YRh2In in Fm-3m by DFT-r2SCAN → cell volume V 287.4 Å³, number of formula units Z 4
super-Cmcm InSb by DFT (LDA) → cell volume V 640.4 Å³, number of atoms in the cell 24
In3GaAlP5 in R3m by DFT-PBEsol → cell volume V (hexagonal axes) 698.4 Å³, number of atoms in the cell 30, volume per atom 23.28 Å³
2H-SnS2 in P-3m1 by DFT (LDA) → cell volume V 65.17 Å³, number of formula units Z 1
CuSnSb2 in I-42d by DFT-r2SCAN → cell volume V (Z = 4) 472.6 Å³
BaSn2Te3 in Pmc21 by PET-MAD-S 1.6 (machine-learned potential) → cell volume V 434.3 Å³, number of formula units Z 2
Hf2C in Fd-3m by DFT-r2SCAN → cell volume V 789.6 Å³, number of atoms in the cell 48, volume per atom 16.45 Å³
ordered Al0.75In0.25 in I4/mmm by PET-OMat-S (machine-learned potential) → cell volume V 154.5 Å³, number of atoms in the cell 8
Co3(BO3)2 in C2 by r²SCAN+U → cell volume V 225.5 Å³, number of atoms in the cell 22
Rb3W2Co4As6 in I4/mmm by DFT-r2SCAN → cell volume V 641.7 Å³, number of atoms in the cell 30
InSbSe2Te in R3m by PBEsol+D3(BJ) → cell volume V (hexagonal axes, 15 atoms) 385.5 Å³
Ga4Al2N5Sb in P3m1 by DFT-r2SCAN → cell volume V (Z = 1) 165.3 Å³